DFT results

* N16PoS15F48 (Cm): HSE06+D3 net magnetic moment 0.00 μB/formula unit
* KLuFeS3 (No. 8): DFT (r2SCAN) net magnetic moment 1.00 μB/formula unit